Computed values

## Li2Ag3H [P-3m1]
optB86b-vdW results
D_calc: 6.77 g cm⁻³
energy above the convex hull of competing phases: 59 meV atom⁻¹
electronic density of states at the Fermi level N(E_F): 0.20 per eV per atom

## Cd₈TeSe₇ [P3m1]
bond-order (force field) results
transverse sound velocity v_t of the polycrystalline aggregate: 1.760 km s⁻¹
Debye characteristic temperature from elastic data: 193.1 K

## AgFe₃O₆ [R3]
r²SCAN results
highest magnetic moment on any atom: 3.65 μB
spontaneous magnetization: 0.34 T
FM stabilisation energy against the most favourable competing order: -160 meV per magnetic atom

## LaRu4B4 [P42/nmc]
r²SCAN results
ΔE_f: -0.44 eV/atom